Calculated properties

Within r2SCAN, Ti3CrGa2C2 in P3m1 is found to have a log moment slope with log volume of 2.56 and a hydrostatic bulk modulus of 145 GPa.
Y2AuP2O in C2/m was studied in r2SCAN (remark: elastically unstable), where its elastic constant (C11) equals 126 GPa, its elastic constant (C12) equals 56.5 GPa, its elastic constant (C13) equals 48.1 GPa, its elastic constant (C22) equals 215 GPa, its elastic constant (C23) equals 85.2 GPa and its elastic constant (C33) equals 206 GPa.